Simulation summary

When SrTi2Nb2O6 (space group P4/mmm, #123) is calculated with r2SCAN, the mass per unit volume is 5.75 g/cm³, the formation energy with respect to competing phases is 30 meV atom⁻¹, the cohesive energy is 6.59 eV per atom and the total DOS at the Fermi energy is 0.15 per eV per atom.
When LuBiCl6 (space group R3) is calculated with r2SCAN, the mass per unit volume is 3.89 g/cm³, the formation energy with respect to competing phases is -1 meV atom⁻¹ and the cohesive energy is 3.66 eV per atom.
When TiV8Zn3Ga2C4 (space group P-6m2, #187) is calculated with r2SCAN, the mass per unit volume is 6.29 g/cm³, the formation energy with respect to competing phases is 48 meV atom⁻¹, the cohesive energy is 5.05 eV per atom and the total DOS at the Fermi energy is 0.41 per eV per atom.
When V2O (space group P42/mnm, #136) (no spin) is calculated with r2SCAN, the mass per unit volume is 6.12 g/cm³, the cohesive energy is 5.40 eV per atom and the total DOS at the Fermi energy is 0.549 per eV per atom.
When a-La22.2Pb22.2O55.6 is calculated with r2SCAN+rVV10 (remark: a learned potential made the glass; the cells have voids), the dens. is 7.10 g/cm³.
We ran r2SCAN+rVV10 on GeSi2Te5 (space group P21/c) and found that its mass per unit volume is 4.80 g/cm³, its formation energy with respect to competing phases is 21 meV atom⁻¹ and its cohesive energy is 3.33 eV per atom.
We ran r2SCAN+rVV10 on amorphous Bi67Zr33 oxide (remark: a learned potential made the glass) and found that its mass density ρm is 7.586 g/cm³, its Young's modulus is 61.246 GPa, its average cation coordination is 5.415, its average distance between bonded atoms is 2.214 Å and its formation energy is -2.154 eV per atom.
We ran r2SCAN on RuWO4 (space group P-421m, #113) (2 + 2 superlattice) and found that its mass per unit volume is 8.859 g/cm³, its ⟨dNN⟩ is 1.934 Å, its lattice parameter a is 4.769 Å, its unit cell dimension c is 5.750 Å, its average distance from Ru to its 6 nearest neighbors is 2.025 Å and its average distance from W to its 6 nearest neighbors is 1.975 Å.